First-principles data

Compound	Symmetry	Method	Remark	Result
tetragonal Ag1 Ga1 Mg1 Se3	I-42d, tetragonal	r2SCAN+rVV10	-	magnetic moment 0.00 μB/formula unit
hexagonal Fe3 Ge1 Rh3 Si2	P-6, hexagonal	PBEsol	another spin order may be lower	magnetic moment 8.34 μB per formula unit
monoclinic Cu1 In5 Sr1	P2_1/m, monoclinic	r2SCAN	-	total spin moment per formula unit 0.00 μB
monoclinic Cu20 Fe2 O13	C2, monoclinic	r2SCAN+U	-	total magnetic moment 0.00 μB/formula unit